Simulation summary

| compound | symmetry | functional | result |
|---|---|---|---|
| Ba4AgBi3O12 | Im-3m | r²SCAN | volume-normalized absorption cross section of a small nanosphere in water (400–700 nm) 13 μm²/μm³; volume-normalized absorption cross section of a small nanosphere in water (700–1350 nm) 10 μm²/μm³ |
| CsNaMg2Sb2 | P4mm | GGA-PBEsol | ΘD (elastic) 162.2 K |